At the r2SCAN meta-GGA level, Ni2MnTe3 (No. 11) shows a unit cell volume of 280.3 Å³ and a number of formula units Z of 2. At the r2SCAN meta-GGA level, LuBi(BO3)2 (P21) shows a unit cell volume of 238.0 Å³ and a number of formula units Z of 2. At the r2SCAN+U level, CsRbTl2Fe2Cr2V2O10(PO4)2 (No. 11) shows a unit cell volume of 900.6 Å³, a number of formula units Z of 2 and a volume per atom of 15.01 Å³. At the DFT (PBEsol) level, Cu2ZnSiSSe3 (No. 9) shows a cell volume V (32 atoms) of 640.0 Å³.